First-principles data

formula  symmetry  method  cell volume (Z = 2) [Å³]
Pt₁₂GaPbAl₂  I4/mmm  MACE-MPA-0 (machine-learned potential)  506.1